Computed values

| crystal | space group | functional | maximum longitudinal piezoelectric constant e33 [C m⁻²] | maximum effective transverse piezoelectric coefficient e31,f [C m⁻²] | dh [pC/N] |
|---|---|---|---|---|---|
| Mo3FeCs4O12 | Cc, #9 | r2SCAN+U | 0.16 | 0.30 | 2.0 |